DFT results

Co6NiPt (space group P-6m2) was studied in r2SCAN, where its unit cell volume equals 90.88 Å³ and its number of atoms in the cell equals 8.

Within PBEsol, Pd3IrPt2Ge3 (space group Pm, no. 6) is found to have a unit-cell volume of 135.4 Å³, a number of atoms in the cell of 9 and a volume per atom of 15.04 Å³.

Within PBEsol, ordered InO3Br0.5Cl0.5 (space group R3m, no. 160) is found to have a cell volume V (hexagonal axes) of 522.2 Å³ and a number of atoms in the cell of 30.

BaCu3Au2 (space group P6/mmm, no. 191) was studied in r2SCAN, where its cell volume equals 114.5 Å³ and its number of atoms in the cell equals 6.